- orthorhombic LuCuO3 (Pnma, orthorhombic), 300 K: r2SCAN phononic part of the thermal conductivity for heat flow along the crystallographic a axis 5.2 W/mK, lattice thermal conductivity κl in the b direction 11 W/mK, lattice thermal conductivity along the c axis 6.5 W/mK
- monoclinic AuSe2O5 (C2/c, monoclinic), 300 K: r2SCAN+rVV10 phononic part of the thermal conductivity for heat flow along the crystallographic a axis 2.1 W/mK, lattice thermal conductivity κl in the b direction 2.8 W/mK, lattice thermal conductivity along the c axis 3.0 W/mK
- monoclinic AgMg2InSe4 (Cm, monoclinic), 300 K: r2SCAN+rVV10 lattice thermal conductivity κL 1.1 W/mK, lattice thermal conductivity without isotope scattering 1.1 W/mK, κ_lat (grain size 100 nm) 0.91 W/mK, phonon thermal diffusivity Dph 0.73 mm²/s, isochoric volumetric heat capacity 1.46 MJ/(m³ K), heat-capacity-weighted phonon–phonon linewidth in per cent of frequency 4.9
- triclinic Rb2USi4O12 (P-1, triclinic), 300 K: r2SCAN phononic part of the thermal conductivity for heat flow along the crystallographic a axis 0.96 W/mK, lattice thermal conductivity κl in the b direction 0.58 W/mK, lattice thermal conductivity along the c axis 0.77 W/mK
- MgZnV4O10 (Amm2), at 300 K: r2SCAN+U phononic part of the thermal conductivity for heat flow along the crystallographic a axis 3.5 W/mK, lattice thermal conductivity κl in the b direction 5.5 W/mK, lattice thermal conductivity along the c axis 3.1 W/mK
- KV5S8 (Cm), at 600 K: r2SCAN lattice thermal conductivity κL 1.9 W/mK, lattice thermal conductivity without isotope scattering 1.9 W/mK, κ_lat (grain size 100 nm) 1.6 W/mK, phonon thermal diffusivity Dph 0.86 mm²/s, isochoric volumetric heat capacity 2.20 MJ/(m³ K), heat-capacity-weighted phonon–phonon linewidth in per cent of frequency 3.4
- InS (Pnnm), at 600 K: r2SCAN lattice thermal conductivity κL 3.0 W/mK, lattice thermal conductivity without isotope scattering 3.0 W/mK, κ_lat (grain size 100 nm) 1.9 W/mK, phonon thermal diffusivity Dph 1.8 mm²/s, isochoric volumetric heat capacity 1.63 MJ/(m³ K), heat-capacity-weighted phonon–phonon linewidth in per cent of frequency 3.7
- trigonal CaMnRuO6 (P312, trigonal), 600 K: r2SCAN+U (remark: metallic, and in good metals electrons carry most of the heat; the lattice part leaves out scattering by electrons, so may be too high) lattice thermal conductivity κL 2.8 W/mK, lattice thermal conductivity without isotope scattering 2.8 W/mK, κ_lat (grain size 100 nm) 2.4 W/mK, phonon thermal diffusivity Dph 0.87 mm²/s, isochoric volumetric heat capacity 3.16 MJ/(m³ K), heat-capacity-weighted phonon–phonon linewidth in per cent of frequency 4.9
- monoclinic Ba2GeSi3O10 (P2_1, monoclinic), 300 K: r2SCAN lattice thermal conductivity κL 1.4 W/mK, lattice thermal conductivity without isotope scattering 1.4 W/mK, κ_lat (grain size 100 nm) 1.2 W/mK, phonon thermal diffusivity Dph 0.77 mm²/s, isochoric volumetric heat capacity 1.84 MJ/(m³ K), heat-capacity-weighted phonon–phonon linewidth in per cent of frequency 3.9
- hexagonal CsSmO2 (P6_3/mmc, hexagonal), 300 K: r2SCAN phononic part of the thermal conductivity for heat flow along the crystallographic a axis 7.0 W/mK, lattice thermal conductivity κl in the b direction 7.0 W/mK, lattice thermal conductivity along the c axis 4.1 W/mK
- orthorhombic CaMo2O4 (Pmmn, orthorhombic), 300 K: r2SCAN+U phononic part of the thermal conductivity for heat flow along the crystallographic a axis 10 W/mK, lattice thermal conductivity κl in the b direction 6.3 W/mK, lattice thermal conductivity along the c axis 15 W/mK
- hexagonal Zn2Cr3O8 (P6_3mc, hexagonal), 600 K: r2SCAN+U lattice thermal conductivity κL 3.9 W/mK, lattice thermal conductivity without isotope scattering 4.0 W/mK, κ_lat (grain size 100 nm) 3.2 W/mK, phonon thermal diffusivity Dph 1.1 mm²/s, isochoric volumetric heat capacity 3.67 MJ/(m³ K), heat-capacity-weighted phonon–phonon linewidth in per cent of frequency 4.0
- double perovskite Sr2InSbO6, 300 K: r2SCAN lattice thermal conductivity κL 3.8 W/mK, lattice thermal conductivity without isotope scattering 3.8 W/mK, κ_lat (grain size 100 nm) 2.9 W/mK, phonon thermal diffusivity Dph 1.5 mm²/s, isochoric volumetric heat capacity 2.50 MJ/(m³ K), heat-capacity-weighted phonon–phonon linewidth in per cent of frequency 2.8
- tetragonal CdZnSi2As4 (I-4, tetragonal), 300 K: r2SCAN phononic part of the thermal conductivity for heat flow along the crystallographic a axis 11 W/mK, lattice thermal conductivity κl in the b direction 11 W/mK, lattice thermal conductivity along the c axis 10 W/mK
- CuAl2O4 (Cm), at 300 K: r2SCAN lattice thermal conductivity κL 4.1 W/mK, lattice thermal conductivity without isotope scattering 4.1 W/mK, κ_lat (grain size 100 nm) 3.2 W/mK, phonon thermal diffusivity Dph 1.3 mm²/s, isochoric volumetric heat capacity 3.09 MJ/(m³ K), heat-capacity-weighted phonon–phonon linewidth in per cent of frequency 1.9
- rhombohedral NiPtO3 (R-3, rhombohedral), 300 K: r2SCAN+U phononic part of the thermal conductivity for heat flow along the crystallographic a axis 30 W/mK, lattice thermal conductivity κl in the b direction 30 W/mK, lattice thermal conductivity along the c axis 19 W/mK